DFT results

r2SCAN+rVV10 predicts that Pb2CdO2F2 (space group C2/m) has an exfoliation energy (E_exf) of 27.9 meV/Å², an exfoliation energy of 93 meV/atom, an ionisation energy I of the free-standing layer of 5.99 eV and a monolayer electron affinity χ of 2.10 eV.
r2SCAN+rVV10 gives SrMg2I6 (space group C2/m, #12) an exfoliation energy (E_exf) of 10.3 meV/Å², an exfoliation energy of 57 meV/atom, an interlayer binding energy for an energetically more favourable stacking of 10.9 meV/Å² and an ionisation energy I of the free-standing layer of 6.82 eV.
r2SCAN+rVV10 predicts that ZrP2S6 (space group R3, #146) has an exfoliation energy (E_exf) of 14.6 meV/Å², an exfoliation energy of 53 meV/atom, an ionisation energy I of the free-standing layer of 6.81 eV and a monolayer electron affinity χ of 4.50 eV.
r2SCAN+rVV10 gives AgTaBr6 (space group C2/m) an exfoliation energy (E_exf) of 14.7 meV/Å², an exfoliation energy of 77 meV/atom, an ionisation energy I of the free-standing layer of 6.41 eV and a monolayer electron affinity χ of 5.23 eV.
r2SCAN+rVV10 predicts that copper(III) fluoride (CuF3) (space group C2/m, #12) has an exfoliation energy (E_exf) of 14.4 meV/Å², an exfoliation energy of 39 meV/atom, an ionisation energy I of the free-standing layer of 10.15 eV and a monolayer electron affinity χ of 8.38 eV.
r2SCAN+rVV10 gives Ca2CdBr6 (space group C2/m, #12) an exfoliation energy (E_exf) of 10.6 meV/Å², an exfoliation energy of 52 meV/atom, an interlayer binding energy for an energetically more favourable stacking of 10.8 meV/Å² and an ionisation energy I of the free-standing layer of 7.79 eV.
r2SCAN+rVV10 predicts that GeTeSe (space group Pmm2, #25) has an exfoliation energy (E_exf) of 22.9 meV/Å², an exfoliation energy of 111 meV/atom, a Fermi-level DOS of the isolated layer of 0.29 per eV per atom, a band overlap energy of an isolated layer of 0.08 eV and a vacuum level difference between the two sides of the monolayer of 0.52 eV.
r2SCAN+rVV10 predicts that Mn3VSe8 (space group R-3m) has an exfoliation energy (E_exf) of 20.5 meV/Å², an exfoliation energy of 73 meV/atom, an interlayer binding energy for an energetically more favourable stacking of 22.3 meV/Å², a Fermi-level DOS of the isolated layer of 0.18 per eV per atom and a band overlap energy of an isolated layer of 0.08 eV.
rev-vdW-DF2 predicts that SrCu (space group P63/mmc, #194) has an exfoliation energy (E_exf) of 42.9 meV/Å².